- RhKSe<sub>2</sub> in R-3m, rhombohedral, -2% uniaxial strain parallel to [0001]: HSE06 hybrid DFT average lateral strain 0.415 %
- Ca2H3Br in P-3m1, +1.6% uniaxial strain along [0001]: HSE06 hybrid DFT average lateral strain -0.209 %
- UGeSe in I4/mmm, tetragonal, +1% uniaxial strain parallel to [001]: GGA-PBEsol average lateral strain -0.176 %
- hexagonal-diamond Ge in P63/mmc, +1.5% uniaxial strain along [1-100]: r2SCAN meta-GGA average lateral strain -0.252 %